At the r2SCAN+U with independent particles and r2SCAN+U's gap, where absorption reaches 1 per μm level, monoclinic Fe7O15Ti3 in Cc, No. 9 shows an optical absorption edge taken at α = 1 μm⁻¹ of 1.12 eV.